We ran DFT (r2SCAN) on PbNa$_{3}$CsO$_{4}$ (space group P$\bar{1}$) and found that its energy above hull is 0.0 meV/atom, its cohesive energy is 3.44 eV/atom, its density is 4.84 g/cm³ and its formation energy with spin-orbit coupling is -1.411 eV/atom. We ran DFT (r2SCAN) on the (110) surface of LaPtSi2 (space group Cmcm) and found that its surface energy is 1.33 J/m². When AuIr$_{3}$ (space group R$\bar{3}$m) is calculated with RPA@r2SCAN, the energy relative to the I4/mmm structure is -166.0 meV/atom. We ran SOGGA on Bi$_{2}$Zr$_{3}$Sb (space group Cmcm) (-4.5% [010] uniaxial strain, lateral dimensions fixed) and found that its density of states within about 0.4 eV of the Fermi level is 0.659 states/eV per atom. Measurements on unstrained Fe (γ, Fm-3m) find an ordered moment of 0.7 μB (for Fe, neutron diffraction). We ran DFT (r2SCAN) on Fe (space group Fm$\bar{3}$m) (+3.6% [001]/[110] shear strain) and found that its density of states within about 0.2 eV of the Fermi level is 0.769 states/eV per atom, its mean Fermi velocity is 4.049 10⁵ m/s, its spin polarisation near the Fermi level is -65.86 %, its largest spin moment on one atom is 2.537 μB and its energy relative to the unstrained cell is 296.5 meV/atom. When a (105)-oriented Ga$_{2}$HgTe$_{4}$ surface (space group I$\bar{4}$2m) is calculated with r2SCAN+rVV10 (remark: may be polar), the surface energy is 0.45 J/m². We ran G₀W₀@r2SCAN on Aurivillius-phase Ta$_{2}$Bi$_{2}$CaO$_{9}$ (space group Cmc2$_{1}$) and found that its calculated band gap by G0W0 is 4.68 eV. When InZnZr$_{3}$ (space group P2$_{1}$/m) is calculated with DFT (r2SCAN), the elastic constant (C46) is 21.1 GPa. When the Zr$_{Y}$ defect in Sc$_{2}$YN$_{3}$ (space group P$\bar{3}$m1) is calculated with r2SCAN with HSE06 band edges (remark: Its formation energy is below zero at every Fermi level, so either the crystal takes up this defect in bulk, or a competing phase that would limit it isn't listed), the transition level above valence band (+1/0) is 0.91 eV and the transition level below conduction band (+1/0) is 0.00 eV. We ran DFT (r2SCAN) on Ga$_{3}$Rb$_{2}$CsF$_{12}$ (space group R$\bar{3}$m) and found that its electron mass (in the ab plane) is 0.53 m_e and its electron mass (along c) is 0.61 m_e. When the V$_{S}^{0}$ defect in wurtzite-stannite ZnCu$_{2}$GeS$_{4}$ (space group Pmn2$_{1}$) is calculated with hybrid DFT (HSE06), the change of the net moment by a vacancy is 0.00 μB. We ran DFT (r2SCAN) on ZrCaN$_{2}$ (space group R$\bar{3}$m) (+0.5% (0001) biaxial strain) and found that its calculated band gap is 0.85 eV. When RuNi$_{4}$W (space group Cmmm) is calculated with DFT (r2SCAN), the volume is 11.8 Å³ per atom. We ran r2SCAN+rVV10 on LaPTe (space group Pnma) and found that its interband ε2 (0.5 eV) is 9.7, its interband ε2 (0.75 eV) is 4.0, its interband ε2 (1 eV) is 5.1, its interband ε2 (1.25 eV) is 4.1, its interband ε2 (1.5 eV) is 4.3 and its interband ε2 (2 eV) is 8.5. When C$_{4}$H$_{7}$ONICl (space group P$\bar{1}$) is calculated with r2SCAN+rVV10, the electrons per atom (filled shells, N 2p) is 3.4, the band centre from the valence band top (filled shells, N 2p) is -5.33 eV, the electrons per atom (filled shells, I 5p) is 4.6, the band centre from the valence band top (filled shells, I 5p) is -1.30 eV, the electrons per atom (filled shells, Cl 3p) is 5.4 and the band centre from the valence band top (filled shells, Cl 3p) is -2.09 eV. We ran DFT (r2SCAN) on Ga$_{2}$CuRh$_{4}$Y (space group P4/mmm) and found that its electrons per atom (filled shells, Ga 4s) is 1.1, its band centre from the Fermi level (filled shells, Ga 4s) is -6.93 eV, its electrons per atom (filled shells, Ga 4p) is 2.1 and its band centre from the Fermi level (filled shells, Ga 4p) is -3.39 eV.